Computed values

Calculations on In₇Ag₈GdTe₁₂Se₄ (space group P1, no. 1) with r2SCAN+rVV10 yield a shear modulus G of 11 GPa and a Young's modulus of elasticity of 30 GPa.
With r²SCAN, we obtain for Ir₂Rh₄Zr₂B (space group I4/mmm, no. 139) a shear modulus G of 124 GPa, a Young's modulus of elasticity of 320 GPa, a negative ratio of transverse to axial strain of 0.29, a D_calc of 12.7 g/cm3, an incompressibility K of 256 GPa and a universal anisotropy of 0.05.
With r²SCAN, we obtain for Al₂Nb₅C₃ (space group R3̄m, no. 166) a shear modulus G of 134 GPa and a Young's modulus of elasticity of 330 GPa.
With r2SCAN+U+rVV10, we obtain for CoCs₃Cl₅ (space group I4/mcm, no. 140) a shear modulus G of 9.5 GPa, a Young's modulus of elasticity of 23.8 GPa, a negative ratio of transverse to axial strain of 0.26, a D_calc of 3.54 g/cm3, an incompressibility K of 16.5 GPa and a universal anisotropy of 0.65.
With r²SCAN, we obtain for Ru₃W (space group Imm2, no. 44) a shear modulus G of 175 GPa, a Young's modulus of elasticity of 447 GPa, a negative ratio of transverse to axial strain of 0.28, a D_calc of 14.4 g/cm3, an incompressibility K of 332 GPa and a universal anisotropy of 0.05.
Calculations on Tb₃SiBr₃ (space group I4₁32, no. 214) with r2SCAN+rVV10 yield a shear modulus G of 28.4 GPa, a Young's modulus of elasticity of 70.2 GPa, a negative ratio of transverse to axial strain of 0.23, a D_calc of 6.51 g/cm3, an incompressibility K of 44.1 GPa and a universal anisotropy of 1.3.
Calculations on PdNi₂Si (space group Cmcm, no. 63) with r²SCAN yield a shear modulus G of 68 GPa and a Young's modulus of elasticity of 182 GPa.
Calculations on Bi₃PtBa (space group Pmn2₁, no. 31) with r2SCAN+rVV10 yield a shear modulus G of 14.7 GPa, a Young's modulus of elasticity of 40.7 GPa, a negative ratio of transverse to axial strain of 0.38, a D_calc of 10.3 g/cm3, an incompressibility K of 56.8 GPa and a universal anisotropy of 0.66.
With r²SCAN, we obtain for lithium neodymium tetraphosphate (LiNdP₄O₁₂) (space group C2/c, no. 15) a shear modulus G of 36.0 GPa, a Young's modulus of elasticity of 89.7 GPa, a negative ratio of transverse to axial strain of 0.25, a D_calc of 3.38 g/cm3, an incompressibility K of 57.1 GPa and a universal anisotropy of 0.58. As measured, it has a density of 3.39 g/cm³ (monoclinic, from lattice constants).
Calculations on SnGaCa₂N (space group P2₁/m, no. 11) with r²SCAN yield a shear modulus G of 34.0 GPa, a Young's modulus of elasticity of 83.9 GPa, a negative ratio of transverse to axial strain of 0.23, a D_calc of 4.20 g/cm3, an incompressibility K of 50.8 GPa and a universal anisotropy of 0.48.
With r²SCAN, we obtain for SnIn₄Mg₁₅ (space group P4/mmm, no. 123) a shear modulus G of 23.8 GPa, a Young's modulus of elasticity of 60.9 GPa, a negative ratio of transverse to axial strain of 0.28, a D_calc of 3.53 g/cm3, an incompressibility K of 45.5 GPa and a universal anisotropy of 0.00.
Calculations on Sb₃SeS₃ (space group P1̄, no. 2) with r2SCAN+rVV10 yield a shear modulus G of 9.5 GPa, a Young's modulus of elasticity of 24.0 GPa, a negative ratio of transverse to axial strain of 0.26, a D_calc of 4.64 g/cm3, an incompressibility K of 16.0 GPa and a universal anisotropy of 2.8.
With r2SCAN+rVV10, we obtain for La₅PTe₄ (space group I4/mmm, no. 139) a shear modulus G of 30.3 GPa, a Young's modulus of elasticity of 78.3 GPa, a negative ratio of transverse to axial strain of 0.29, a D_calc of 6.32 g/cm3, an incompressibility K of 62.3 GPa and a universal anisotropy of 2.4.
Calculations on Al₃Rh₄Fe (space group P4/mmm, no. 123) with r²SCAN yield a shear modulus G of 112 GPa, a Young's modulus of elasticity of 287 GPa, a negative ratio of transverse to axial strain of 0.28, a D_calc of 8.59 g/cm3, an incompressibility K of 216 GPa and a universal anisotropy of 0.07.
Calculations on Zn₁₇Ho₂ (space group R3̄m, no. 166) with r²SCAN yield a shear modulus G of 63.8 GPa, a Young's modulus of elasticity of 157 GPa, a negative ratio of transverse to axial strain of 0.23, a D_calc of 8.22 g/cm3, an incompressibility K of 97.0 GPa and a universal anisotropy of 0.03.
With r²SCAN, we obtain for InRu₃Sc₄ (space group P4/mmm, no. 123) a shear modulus G of 55 GPa and a Young's modulus of elasticity of 145 GPa.
Calculations on Co3Rh5 (space group P63/mmc) with GGA-PBEsol yield a shear modulus G of 132 GPa and a Young's modulus of elasticity of 338 GPa.
With r2SCAN+U, we obtain for Mn₂SiF₈ (space group C2/m, no. 12) a shear modulus G of 29.2 GPa, a Young's modulus of elasticity of 79.3 GPa, a negative ratio of transverse to axial strain of 0.36, a D_calc of 3.97 g/cm3, an incompressibility K of 91.0 GPa and a universal anisotropy of 4.3.
Calculations on Al₄Co₅Ge (space group P4/mmm, no. 123) with GGA-PBEsol yield a shear modulus G of 97 GPa and a Young's modulus of elasticity of 250 GPa.
Calculations on Yb2LuTaO6 (space group P21/c) with r²SCAN yield a shear modulus G of 81 GPa and a Young's modulus of elasticity of 210 GPa.
Calculations on In₃Hf₂Mg₃ (space group Pmmm, no. 47) with r²SCAN yield a shear modulus G of 52.7 GPa, a Young's modulus of elasticity of 129 GPa, a negative ratio of transverse to axial strain of 0.22, a D_calc of 7.64 g/cm3, an incompressibility K of 77.9 GPa and a universal anisotropy of 0.10.
With r²SCAN, we obtain for AlPSe₄ (space group I4̄, no. 82) a shear modulus G of 15 GPa and a Young's modulus of elasticity of 37 GPa.
With r²SCAN, we obtain for Sc2Pd3Sn2 (space group R3m) a shear modulus G of 36.5 GPa, a Young's modulus of elasticity of 99.3 GPa, a negative ratio of transverse to axial strain of 0.36, a D_calc of 8.00 g/cm3, an incompressibility K of 117 GPa and a universal anisotropy of 1.2.
Calculations on CaMg30NiO32 (space group P4/mmm) with r2SCAN+U yield a shear modulus G of 130 GPa, a Young's modulus of elasticity of 309 GPa, a negative ratio of transverse to axial strain of 0.19, a D_calc of 3.68 g/cm3, an incompressibility K of 166 GPa and a universal anisotropy of 0.13.
With r²SCAN, we obtain for Sc₆Sb₂SeBr₆ (space group P3̄1m, no. 162) a shear modulus G of 12 GPa and a Young's modulus of elasticity of 31 GPa.
With r²SCAN, we obtain for RuBa₃O₆ (space group R3̄, no. 148) a shear modulus G of 17 GPa and a Young's modulus of elasticity of 47 GPa.
With r²SCAN, we obtain for AlGa₃Ir₄ (space group P4/mmm, no. 123) a shear modulus G of 77.4 GPa, a Young's modulus of elasticity of 210 GPa, a negative ratio of transverse to axial strain of 0.36, a D_calc of 15.2 g/cm3, an incompressibility K of 248 GPa and a universal anisotropy of 0.18.
Calculations on NH4Zn(NH3)PO4 (space group P21/c) with r2SCAN+rVV10 yield a shear modulus G of 17.8 GPa, a Young's modulus of elasticity of 45.7 GPa, a negative ratio of transverse to axial strain of 0.29, a D_calc of 2.53 g/cm3, an incompressibility K of 35.7 GPa and a universal anisotropy of 0.42.
With r²SCAN, we obtain for HfGa (space group P4/mmm) a shear modulus G of 64 GPa and a Young's modulus of elasticity of 163 GPa.
Calculations on Sn₃Rh₆CaSi (space group P6̄m2, no. 187) with r²SCAN yield a shear modulus G of 68.3 GPa, a Young's modulus of elasticity of 180 GPa, a negative ratio of transverse to axial strain of 0.32, a D_calc of 9.18 g/cm3, an incompressibility K of 162 GPa and a universal anisotropy of 0.32.
Calculations on Ru₂GdP₂ (space group I4/mmm, no. 139) with r²SCAN yield a shear modulus G of 105 GPa, a Young's modulus of elasticity of 259 GPa, a negative ratio of transverse to axial strain of 0.23, a D_calc of 8.87 g/cm3, an incompressibility K of 155 GPa and a universal anisotropy of 0.41.
Calculations on MnP-type molybdenum monoarsenide with r²SCAN yield a shear modulus G of 86.6 GPa, a Young's modulus of elasticity of 224 GPa, a negative ratio of transverse to axial strain of 0.29, a D_calc of 8.72 g/cm3, an incompressibility K of 176 GPa and a universal anisotropy of 0.57.